When KGaO₂ (space group #61) is calculated with DFT (r2SCAN), the volume of the unit cell (Z = 16) is 961.9 Å³.
When CaReSbBi (space group I4/mmm) is calculated with DFT (PBEsol), the volume of the unit cell is 381.4 Å³, the number of atoms in the cell is 16 and the volume per atom is 23.84 Å³.
When Zn₂Ge₂PAs₃ (space group #5) is calculated with MS1, the unit cell volume (16 atoms) is 351.4 Å³.
When LaAlTe₃ (space group #119) is calculated with PET-MAD-S 1.6 (machine-learned potential), the unit cell volume is 374.9 Å³ and the number of atoms in the cell is 10.
When ilmenite-type ZnSnO₃ (space group #148) is calculated with DFT (PBEsol), the conventional cell volume (hexagonal axes, Z = 6) is 342.8 Å³.
We ran DFT (PBE) on cubic GeSe and found that its unit-cell volume (8 atoms) is 180.7 Å³ and its volume per atom is 22.58 Å³.
We ran DFT (r2SCAN) on Hf2ZrSb (space group I-4) and found that its cell volume (Z = 8) is 721.9 Å³.
When Ba₂LaTaO₆ (space group #12) is calculated with MACE-MPA-0+D3(BJ) (machine-learned potential), the unit cell volume is 326.3 Å³ and the number of atoms in the cell is 20.
When Al₄SbAs₃ (space group #215) is calculated with MACE-MPA-0 (machine-learned potential), the conventional cell volume (8 atoms) is 197.9 Å³.
We ran DFT (PBEsol) on TaNbN₂ (space group #187) and found that its cell volume is 42.61 Å³ and its number of atoms in the cell is 4.
When RbNaCdSnS4 (space group I-4) is calculated with PET-OMAD-S (machine-learned potential), the unit cell volume (16 atoms) is 433.1 Å³ and the volume per atom is 27.07 Å³.
We ran DFT (r2SCAN) on wurtzite MgTe and found that its cell volume is 134.9 Å³ and its number of atoms in the cell is 4.
We ran PET-OMAD-S (machine-learned potential) on In₃AlP₃As (space group #6) and found that its unit cell volume is 197.8 Å³ and its number of formula units Z is 1.
We ran DFT (PBEsol) on Sc₄BiSe₃ (space group #47) and found that its volume of the conventional unit cell (8 atoms) is 170.9 Å³.
We ran DFT (PBEsol) on Bi₂S₂Se (space group #58) and found that its cell volume V is 293.8 Å³ and its number of formula units Z is 2.
When spinel HgAl₂S₄ is calculated with PW91, the unit cell volume (56 atoms) is 1126 Å³.
We ran PET-OMat-S (machine-learned potential) on LaAg₂Zn (space group #166) and found that its unit cell volume (hexagonal axes, 12 atoms) is 276.8 Å³.
We ran r2SCAN+rVV10 on NaMg₃AlTe₅ (space group #198) and found that its unit-cell volume is 1266 Å³ and its number of formula units Z is 4.
We ran hybrid DFT (HSE06) on V₆O₇ (space group #148) and found that its unit cell volume (hexagonal axes) is 394.3 Å³ and its number of formula units Z is 3.
We ran r2SCAN+D4 on Sb₂TeSe₂ (space group #62) and found that its cell volume V (Z = 4) is 599.2 Å³.
When GaAl₂N₃ (space group #164) is calculated with DFT (LDA), the conventional cell volume is 50.84 Å³ and the number of formula units Z is 1.
We ran DFT (r2SCAN) on Ba2Zn2SiPb (space group P-6m2) and found that its unit-cell volume (6 atoms) is 180.2 Å³.
We ran DFT (PBE) on KZn₄Sb₃O₁₂ (space group #146) and found that its conventional cell volume (hexagonal axes, Z = 3) is 785.4 Å³ and its volume per atom is 13.09 Å³.
When ZrTi₃Ge₂ (space group #42) is calculated with DFT (PBEsol), the cell volume V (24 atoms) is 401.8 Å³.
When GaInN2 (space group Pm) is calculated with DFT (PBEsol), the unit cell volume is 133.8 Å³ and the number of atoms in the cell is 12.
When CdIn₂ (space group #225) is calculated with DFT (r2SCAN), the unit cell volume (12 atoms) is 324.5 Å³ and the volume per atom is 27.04 Å³.
When PbSnBeSe₃ (space group #11) is calculated with SevenNet-0 (machine-learned potential), the unit cell volume (12 atoms) is 330.7 Å³ and the volume per atom is 27.55 Å³.
We ran EAM (force field) on body-centered cubic W and found that its unit cell volume is 30.96 Å³, its number of atoms in the cell is 2 and its volume per atom is 15.48 Å³.
When K2Li2ZrSe4 (space group C222) is calculated with DFT (r2SCAN), the unit cell volume (18 atoms) is 518.0 Å³ and the volume per atom is 28.78 Å³.
When MoPd₃ (space group #139) is calculated with hybrid DFT (HSE06), the volume of the conventional unit cell is 117.0 Å³ and the number of atoms in the cell is 8.
We ran DFT (PBEsol) on BaNi₃Zn₂ (space group #191) and found that its unit-cell volume (Z = 1) is 94.37 Å³.
When Al₃AsSe₆ (space group #157) is calculated with r2SCAN+rVV10, the cell volume (Z = 1) is 260.0 Å³.